Computed values

We ran r2SCAN+D4 on the (0001) Ir2Y4Cl surface (R-3m) and found that its ΔE_N* (functional used in this run) is -1.33 eV.